{"compound": "Si2Te3", "space_group": "P6122", "method": "HSE06", "total spin moment [μB per formula unit]": 0.00}
{"compound": "Li2BrCl", "space_group": "R-3m", "method": "r²SCAN+D4", "net moment per formula unit [μB]": 0.00}
{"compound": "Y₂₄Al₇RuO₄₈", "space_group": "P1, #1", "method": "r²SCAN", "net magnetic moment [μB per formula unit]": 3.00}
{"compound": "PrTiO₃", "space_group": "Pnma, #62", "method": "PBE", "remark": "4f moments left out", "net moment [μB/formula unit]": 0.00}
{"compound": "ZrGeTe4", "space_group": "Cmc21", "method": "r²SCAN", "magnetic moment per formula unit [μB]": 0.00}
{"compound": "RbFeCl3", "space_group": "P63/mmc", "method": "PBEsol", "remark": "another spin order may be lower", "net magnetic moment [μB per formula unit]": 4.0}
{"compound": "Ac₂MgGeO₆", "space_group": "R-3, #148", "method": "r²SCAN", "total spin moment per formula unit [μB]": 0.00}
{"compound": "Co₈Pt₃", "space_group": "C2/m, #12", "method": "r²SCAN", "magnetic moment [μB/formula unit]": 16.12}